Calculated properties

1. orthorhombic ZrRuSi (Pnma): r²SCAN elastic constant (C44) 124 GPa, elastic constant (C55) 104 GPa, elastic constant (C66) 111 GPa
2. BaSr3Ir (Pmn21): r2SCAN+rVV10 mean Bader charge (Ba) 0.71 e, mean Bader charge (Sr) 0.71 e, mean Bader charge (Ir) -2.83 e
3. rhombohedral YZnPO (R$\bar{3}$m), Y vacancy (VY), under the most favorable growth conditions for the defect: r2SCAN with HSE06 band edges formation energy with Fermi level at valence band top (charge +1) 4.67 eV, formation energy with Fermi level at valence band top (charge 0) 3.94 eV, formation energy with Fermi level at valence band top (charge -1) 3.97 eV, formation energy with Fermi level at valence band top (charge -2) 4.06 eV, formation energy with Fermi level at valence band top (charge -3) 4.27 eV
4. orthorhombic Ta$_2$O$_5$ (Cmcm): GW (G₀W₀@r2SCAN) calculated band gap 5.22 eV [observed: Ta2O5 (phase not stated): band gap = 3.9 eV]
5. rhombohedral MgZr$_2$N (R3m): r²SCAN field gradient Vzz (Mg) -2.19 ×10²¹ V/m², field gradient's asymmetry (Mg) 0.00, quadrupole coupling size (Mg) 10.5 MHz, highest NQR line (Mg) 3.15 MHz, field gradient Vzz (N) -0.29 ×10²¹ V/m², field gradient's asymmetry (N) 0.00
6. orthorhombic Cs$_3$TiF$_8$ (Cmcm): r²SCAN electrons per atom (filled shells, Cs 5p) 5.9, band centre from the valence band top (filled shells, Cs 5p) -4.62 eV, electrons per atom (filled shells, Ti 3d) 1.7, band centre from the valence band top (filled shells, Ti 3d) -2.74 eV, electrons per atom (filled shells, F 2p) 5.6, band centre from the valence band top (filled shells, F 2p) -1.51 eV
7. triclinic KPtH$_2$Cl$_8$ (P$\bar{1}$): HSE sizes of the largest moments within atomic spheres (Cl) 0.35 μB
8. A15 V3Ga (Pm-3n): r²SCAN quadrupole coupling size (Ga) 4.32 MHz, highest NQR line (Ga) 2.16 MHz
9. trigonal TlCaScCl$_6$ (P$\bar{3}$1c): r2SCAN+SOC valence spin splitting 0.00 meV, valence spin splitting coefficient α 0.00 eV Å, conduction spin splitting 0.00 meV, conduction spin splitting coefficient α 0.00 eV Å
10. tetragonal ThFe$_2$As$_2$ (I4/mmm): r²SCAN magnetic moment 0.00 μB/atom
11. Ca2TiVO6 (C2/m): r2SCAN+U shear modulus 93.4 GPa, Young's modulus 241 GPa, Poisson ratio 0.29, density 4.15 g/cm³, hydrostatic bulk modulus 190 GPa, universal anisotropy index 0.39
12. rhombohedral CsBO$_2$ (R$\bar{3}$c), conduction electrons: r2SCAN+SOC highest power factor over relaxation time (300 K) 3.1 ×10¹⁰ W/(m K² s), highest power factor over relaxation time (600 K) 8.4 ×10¹⁰ W/(m K² s), highest power factor over relaxation time (900 K) 15 ×10¹⁰ W/(m K² s)
13. β-KBiS$_2$(10$\bar{1}$1)/trigonal CaZn$_2$P$_2$(10$\bar{1}$1): r2SCAN+rVV10 work of separation 0.586 J/m², shortest distance across 2.81 Å, interface dipole -0.502 eV
14. tetragonal SrMgAu$_2$ (P4/mmm), fixed CaMgAu$_2$ cell: GGA-PBEsol density of states within about 0.2 eV of the Fermi level 0.444 states/eV per atom, Drude plasma energy (mean over directions) 6.714 eV, Drude plasma energy (in the basal plane) 6.784 eV, Drude plasma energy (along c) 6.572 eV, resistivity times mean free path, ρλ (mean over directions) 10.07 10⁻¹⁶ Ω m², resistivity times mean free path, ρλ (in the basal plane) 10.29 10⁻¹⁶ Ω m²
15. orthorhombic Sr$_2$Zn$_5$Sn$_3$ (Ibam): r²SCAN mean Bader charge (Sr) 1.39 e, mean Bader charge (Zn) -0.16 e, mean Bader charge (Sn) -0.66 e
16. triclinic C$_{16}$H$_{10}$F$_8$I$_2$O$_3$S (P$\bar{1}$): r2SCAN+rVV10 electrons per atom (filled shells, S 3p) 2.8, band centre from the valence band top (filled shells, S 3p) -4.60 eV, electrons per atom (filled shells, I 5p) 4.8, band centre from the valence band top (filled shells, I 5p) -1.89 eV, electrons per atom (filled shells, F 2p) 5.2, band centre from the valence band top (filled shells, F 2p) -6.51 eV